Calculated properties

With r2SCAN+U, we obtain for ZnNiGeO$_4$ (P4$_1$22) a net magnetic moment of 0.00 μB/formula unit.

Calculations on La$_7$ScTi$_8$Sb$_8$O$_{48}$ (P312) with r2SCANh yield a net moment of 0.00 μB/formula unit.

With LAK, we obtain for Li$_4$MgP$_2$ (Pmm2) a net magnetisation of 0.00 μB per formula unit.

Calculations on Y4V3SiO16 (Cm) with r2SCAN+U (remark: the magnetic order is undecided) yield a net moment per formula unit of 1.00 μB.

With DFT-PBE, we obtain for rutile molybdenum dioxide a magnetic moment of 1.95 μB/formula unit.

Calculations on Fe$_4$CoNi$_2$ (Fmm2) with DFT-PBEsol (remark: another spin order may be lower) yield a net magnetic moment of 12.63 μB per formula unit.

Calculations on Mg$_2$TeSe (Pna2$_1$) with hybrid DFT (HSE06) yield a net magnetisation of 0.00 μB per formula unit.

With LDA (VWN), we obtain for RhPt$_2$Ni (P3m1) (remark: another spin order may be lower) a net magnetic moment of 1.69 μB per formula unit.

With DFT (r2SCAN), we obtain for Hf$_3$Ru$_2$Tl$_2$ (I4/mmm) a net magnetic moment per f.u. of 0.00 Bohr magnetons.

Calculations on BaLaMgNbO$_6$ (R3) with DFT (r2SCAN) yield a total magnetic moment of 0.00 μB per formula unit.

Calculations on In$_5$Bi$_2$Te (Cm) with r2SCAN+rVV10 yield a magnetic moment of 0.00 μB/formula unit.

Calculations on Sc2MnCuSn4 (Amm2) with DFT-PBEsol (remark: another spin order may be lower) yield a magnetic moment of 2.16 μB per formula unit.

With DFT (r2SCAN), we obtain for UReOs (Cmcm) a magnetic moment of 1.87 μB/formula unit.

Calculations on Nb$_5$Be$_2$Sb (I4/mcm) with r2SCAN+rVV10 yield a net magnetisation of 0.00 μB per formula unit.

Calculations on Ta3Ni3BP2 (P-6) with DFT (r2SCAN) yield a total magnetic moment of 0.00 μB/formula unit.

With DFT (r2SCAN), we obtain for CuPdO$_2$ (Pmna) a net magnetic moment of 0.00 μB per formula unit.